First-principles data

1. AsOsSb (P2/m): r²SCAN unit-cell volume (12 atoms) 232.6 Å³
2. C5H5NTe3 (P-1): rVV10 volume of the conventional unit cell 421.8 Å³, number of atoms in the cell 28
3. magnesium zinc arsenide MgZn2As2 (P-3m1): r²SCAN unit-cell volume (Z = 1) 95.05 Å³
4. AsIn2P (P-4m2): r²SCAN cell volume V (4 atoms) 108.3 Å³
5. CSTi2 (R3m): LDA conventional cell volume (hexagonal axes) 142.7 Å³, number of atoms in the cell 12
6. sodium cadmium iridium hydride NaCdIrH6 (F-43m): N12 unit-cell volume (36 atoms) 328.0 Å³, volume per atom 9.112 Å³
7. ZrNi4Rh (F-43m): GGA-PBEsol conventional cell volume (24 atoms) 296.6 Å³
8. Al4P2AsSb (R3m): GFN1-xTB (tight binding) unit-cell volume (hexagonal axes) 534.1 Å³, number of formula units Z 3, volume per atom 22.26 Å³